[r²SCAN] BiOSe (space group I4/mmm): energy above the convex hull = 39 meV/atom, energy of cohesion = 3.38 eV per atom, mass per unit volume = 8.14 g/cm³, formation energy E_f calculated with spin–orbit coupling (SOC) = -0.690 eV per atom
[HSE06+SOC] Cs2Li3I5 (space group C2/m), holes: 900 K Seebeck coefficient when doped to 1e+18 carriers per cubic centimeter = 684 μV K⁻¹, 900 K Seebeck coefficient when doped to 1e+19 carriers per cubic centimeter = 486 μV K⁻¹, 900 K Seebeck coefficient when doped to 1e+20 carriers per cubic centimeter = 292 μV K⁻¹, 900 K Seebeck coefficient when doped to 1e+21 carriers per cubic centimeter = 122 μV K⁻¹
[r2SCAN+SOC] TiTa4 (space group R-3m): average volume per atom = 17.8 A^3/atom
[optB86b-vdW] cuprite Cu₂O, Ge replacing Cu (Ge_Cu), 6.25% Ge doping: calculated occupied-unoccupied gap = 0.000 eV
[r²SCAN] IrCaO₃ (space group R-3): n(Ir 5d) per atom summed over filled states = 6.7, occupied Ir 5d band center relative to the Fermi level = -3.47 eV, n(O 2p) per atom summed over filled states = 5.0, occupied O 2p band center relative to the Fermi level = -4.60 eV
[r²SCAN] PbHBrF₂ (space group P2₁/m): EFG Vzz (Pb) = -9.07 ×10²¹ V/m², EFG asymmetry parameter η at the Pb site = 0.99, EFG Vzz (H) = 2.50 ×10²¹ V/m², EFG asymmetry parameter η at the H site = 0.00, size of the H NMR quadrupolar coupling CQ = 0.172 MHz, highest zero-field quadrupole resonance frequency of the H nuclei = 0.129 MHz
[DD-RSH-CAM] rutile SnO₂ (space group P4₂/mnm), Ca replacing Sn (Ca_Sn): trap level Et − Ev (1-/2-) = 2.47 eV, trap depth Ec − Et (1-/2-) = 1.68 eV
[HSE] BiTl₅S₄ (space group C2/m): calculated min. direct gap = 1.05 eV, calculated fundamental gap including spin–orbit effects = 0.68 eV, calculated min. direct gap (incl. SOC) = 0.75 eV
[r²SCAN] Sc2Ga2Te (space group R-3m): size of the Ga NMR quadrupolar coupling CQ = 2.83 MHz, highest zero-field quadrupole resonance frequency of the Ga nuclei = 1.42 MHz, EFG Vzz (Te) = 2.28 ×10²¹ V/m², EFG asymmetry parameter η at the Te site = 0.00
[r²SCAN] Np₂LaLi₃S₆ (space group C2/m): energy above the convex hull = 41 meV/atom, energy of cohesion = 4.89 eV per atom, mass per unit volume = 5.14 g/cm³, formation energy E_f calculated with spin–orbit coupling (SOC) = -1.931 eV per atom
[r2SCAN+SOC] SrGe(PO4)2 (space group C2/m), electrons: 900 K Seebeck coefficient when doped to 1e+18 carriers per cubic centimeter = -646 μV K⁻¹, 900 K Seebeck coefficient when doped to 1e+19 carriers per cubic centimeter = -449 μV K⁻¹, 900 K Seebeck coefficient when doped to 1e+20 carriers per cubic centimeter = -264 μV K⁻¹, 900 K Seebeck coefficient when doped to 1e+21 carriers per cubic centimeter = -126 μV K⁻¹
[r2SCAN+U] Sr2YNi2GaO7 (space group Ima2): maximum spin moment within an atomic sphere = 1.61 μB, energy of the most stable non-altermagnetic spin configuration with respect to the most stable altermagnetic one = -1.9 meV per magnetic atom
[HSE06+BSE] GeO2 (space group I4/m): electron–hole binding energy of the lowest direct excitonic state = 0.528 eV, index of refraction n at a wavelength of 589 nm accounting for electron-hole attraction = 1.843; vs lab value: GeO2 (amorphous): refractive index 1.607 (at 589 nm)
[r²SCAN] AlTa₄C₃ MAX phase: ħω_p (intraband, unscreened) = 3.53 eV, smallest eigenvalue of the unscreened plasma frequency tensor = 3.00 eV, lowest plasmon energy = 22.97 eV, αs (opaque sample) = 46 %, VLT (10 nm film) = 14 %, bandwidth of hyperbolic dispersion = 0.00 eV
[r²SCAN] Mg2V2O7 (space group P-1): √⟨u²⟩ per Cartesian component for Mg at 298 K = 0.084 Å, √⟨u²⟩ per Cartesian component for V at 298 K = 0.076 Å, √⟨u²⟩ per Cartesian component for O at 298 K = 0.101 Å
[r2SCAN+U] ZnInTiF6 (space group C2/c): a-axis hole effective mass = 14 m0
[r2SCAN with HSE06 band edges] CuBi₂SbO₆ (space group P2₁/c), Sn replacing Bi (Sn_Bi), Δμ at the growth limit of lowest defect ΔHf: ΔEf(q = 0) with the Fermi energy at the VBM = 2.10 eV, ΔEf(q = -1) with the Fermi energy at the VBM = 3.28 eV
[r²SCAN] Hf4Fe2In5 (space group P2/m): bare plasma frequency ωpl = 3.33 eV, r.m.s. Fermi speed = 4.58 ×10⁵ m/s, product of electrical resistivity ρ and carrier mean free path λ = 22.1 ×10⁻¹⁶ Ω m², lowest Drude plasma frequency = 2.22 eV, maximum plasma frequency = 4.44 eV, ρ0λ along the best axis = 13.3 ×10⁻¹⁶ Ω m²
[r2SCAN+U] NaTl2CrF6 (space group Fm-3m): energy above the convex hull = 0.0 meV/atom, mass per unit volume = 6.66 g/cm³, formation energy E_f calculated with spin–orbit coupling (SOC) = -2.642 eV per atom
[PET-OMat-S (machine-learned potential)] HfAg₂Rb₂Te₄ (space group C2/m), biaxially strained by +1% in the (001) plane: average volume per atom = 33.1 A^3/atom
[r2SCAN+rVV10] BaLaAgTe3 (space group Cmcm): nearest-neighbour bond length d(Ag–Te) = 2.81 Å, nearest-neighbour bond length d(La–Te) = 3.20 Å, nearest-neighbour bond length d(Ba–Te) = 3.46 Å
[r²SCAN] Cu₂YTbO₄ (space group P-3m1) (remark: 4f levels left out): energy above the convex hull = 23 meV/atom, mass per unit volume = 5.90 g/cm³
[r2SCAN+rVV10] C7NBrF4 (space group Pna21): me*[010] = 2.8 m0, electron m* (∥ c) = 4.7 m0, me* along a = 24 m0
[r2SCANh] In₇SbSi₈O₂₈ (space group C2): E_f = -2.48 eV per atom
[r²SCAN] RbIO3 (space group R3m): electron Fröhlich coupling constant = 2.97, binding energy of the electron polaron = 94 meV, electron effective mass including polaronic renormalisation = 1.1 m0, hole Fröhlich parameter αh = 4.23, polaron binding energy for holes = 138 meV, hole effective mass including the polaron correction = 3.6 m0
[r2SCAN+U] V₄CoNiO₁₂ (space group P1): shear elastic modulus = 34.2 GPa, Young's modulus = 87.8 GPa, Poisson's ratio ν = 0.28, mass per unit volume = 3.58 g/cm³, B = 66.8 GPa, AU = 0.32
[BEEF-vdW] Ca₄H₆BrCl (space group C2/m): orientationally averaged effective hole mass (harmonic average) = 0.313 m0, arithmetic mean of the Voigt and Reuss shear moduli = 23.84 GPa, Hill Young's modulus EH = 59.55 GPa, highest zone-center phonon frequency of the computed cell = 1124 cm⁻¹, ν_VRH = 0.249, vL (polycrystal) = 5.272 km/s
[r²SCAN] Ba2Pd6P3 (space group P-62m): real part ε1 of the complex permittivity for 633 nm light = 0.97, optical dielectric constant (imaginary part, 633 nm) = 14
[r2SCAN+U] SnNpLi₂Cl₈ (space group P-1): n(Np 6d) per atom summed over filled states = 2.1, n(Np 5f) per atom summed over filled states = 3.8, Np 5f-band center vs. VBM (occupied states) = -1.78 eV, n(Sn 5s) per atom summed over filled states = 2.0, Sn 5s-band center vs. VBM (occupied states) = -4.46 eV, n(Sn 5p) per atom summed over filled states = 1.2
[r²SCAN] Mg₂Si₂AsP₃ (space group C2), (1 0 0) surface plane, terminated by half a layer of AsP over MgSi: mean surface excess energy per unit area = 1.10 J m⁻², position of filled surface states above the valence band edge = 0.81 eV, lowest empty surface level below the bottom of the conduction band = 0.38 eV, directionally averaged mean tensile surface stress f = 1.2 N/m
[r2SCAN+rVV10] C₁₂H₁₄FeN₄O₆ (space group P-1): shear elastic modulus = 8.6 GPa, Young's modulus = 22.3 GPa, Poisson's ratio ν = 0.29, mass per unit volume = 1.79 g/cm³, B = 13.9 GPa, AU = 7.2
[r²SCAN] IrSnBiO₆ (space group P-31c): magnetization = 0.19 T, Fermi-level spin polarization = -91 %